| Compound | Symmetry | Functional | Remark | Result |
|---|---|---|---|---|
| Cd3Pt6CoNi2 | C2/m | HSE03 | doubtful | cell volume 373.0 Å³; number of atoms in the cell 24; volume per atom 15.54 Å³ |
| Au4Cs6BrCl | I4/mmm, no. 139 | rev-vdW-DF2 | - | unit cell volume 933.5 Å³; number of formula units Z 2 |